Calculated properties

- α-Mg2V2O7 (P2_1/c), electrons in the conduction band: HSE06 + spin-orbit coupling (remark: The electrons are so heavy that they may hop rather than move in bands, which the calculation assumes) Seebeck coefficient at 900 K (doping 1e+18 per cm³) -908 μV/K, Seebeck coefficient at 900 K (doping 1e+19 per cm³) -710 μV/K, Seebeck coefficient at 900 K (doping 1e+20 per cm³) -511 μV/K, Seebeck coefficient at 900 K (doping 1e+21 per cm³) -313 μV/K
- monoclinic Sc2Te3 (scandium telluride) (C2/m), mobile holes (h⁺): HSE06 + spin-orbit coupling highest power factor over relaxation time (300 K) 3.6 ×10¹⁰ W/(m K² s), highest power factor over relaxation time (600 K) 9.8 ×10¹⁰ W/(m K² s), highest power factor over relaxation time (900 K) 17 ×10¹⁰ W/(m K² s)
- monoclinic Rb2LaPuSe4 (rubidium lanthanum plutonium selenide) (P2/m): r2SCAN+rVV10 energy above hull 0.0 meV/atom, cohesive energy 4.50 eV/atom, density 5.52 g/cm³, formation energy with spin-orbit coupling -1.942 eV/atom
- trigonal WTi2S5Te (P3m1): rVV10 density of states within about 0.2 eV of the Fermi level 0.642 states/eV per atom, largest spin moment on one atom 0.065 μB